epsilon-iron carbide was studied in r2SCAN, where its d(log moment)/d(log volume) equals 0.85 and its bulk modulus under hydrostatic loading equals 200 GPa. As measured, Fe3C (cementite, Pnma) has a bulk modulus of 175 GPa (300 K, ferromagnetic state, equation of state fit).